DFT results

[MACE-MPA-0+D3(BJ) (machine-learned potential)] monoclinic LaSeO3Cl in #11: cell volume = 278.6 Å³, number of atoms in the cell = 12, volume per atom = 23.22 Å³
[DFT (PBEsol)] Mg4ZrTiO8 in P-1: cell volume (14 atoms) = 171.3 Å³
[SevenNet-0 (machine-learned potential)] Na2TaNbO6 in R3: cell volume (hexagonal axes) = 371.7 Å³, number of formula units Z = 3, volume per atom = 12.39 Å³
[DFT (PBEsol)] orthorhombic Mg2La3ScZr2O2 in #69: cell volume = 858.3 Å³, number of formula units Z = 4